Calculated properties

Task: estimate the DFT-r2SCAN result for Gd2Re3B6 (C2/c).
Answer: zz component of the Gd electric-field-gradient tensor in its principal axis system -16.3 ×10²¹ V/m², Gd-site field-gradient asymmetry parameter 0.88, absolute value of the nuclear quadrupole coupling constant of gadolinium 500 MHz and max. NQR freq. (Gd) 280 MHz